tau-MnAl (P4/mmm) by LDA => net magnetic moment 1.18 μB per atom
GdRe4Si2 (Pnnm) by r2SCAN => net magnetic moment 0.00 μB per atom
Bi2 Mn3 O2 Sr2 (I4/mmm) by r2SCAN => net magnetic moment 0.00 μB per atom
As4 Sc8 Se3 (C2/m) by r2SCAN => net magnetic moment 0.00 μB per atom
Fe1 S5 Y2 (P1) by r2SCAN+rVV10 => net magnetic moment 0.00 μB per atom
Mo31 O48 P1 (R3) by r2SCAN+U => net magnetic moment 0.04 μB per atom
Cu1 N1 Sc2 (P4/nmm) by r2SCAN (remark: the magnetic order is undecided) => net magnetic moment 0.06 μB per atom
Co1 Rh5 (P2/m), spins up-up-down by PBEsol => net magnetic moment 0.13 μB per atom
Ba1 O6 W2 (C2/m) by r2SCAN+U => net magnetic moment 0.22 μB per atom
Ba10 O20 Ru4 Ti1 (Fmm2) by r2SCAN => net magnetic moment 0.23 μB per atom
Sn1 Ti1 Zr1 (I4/mmm) by r2SCAN => net magnetic moment 0.00 μB per atom
Cu2 Mo2 O7 (P-1) by r2SCAN+U => net magnetic moment 0.00 μB per atom
InGaN2 (I-42d) by HSE06 => net magnetic moment 0.00 μB per atom
H1 Ni2 Pd6 (Fm-3m) by r2SCAN => net magnetic moment 0.43 μB per atom
Li3 O4 Rh1 (Cmmm), -1% biaxial strain in the (010) plane by r2SCAN+D3(BJ) => net magnetic moment 0.00 μB per atom
Ag2 Mn1 Se4 Zr1 (Fmm2) by HISS => net magnetic moment 0.00 μB per atom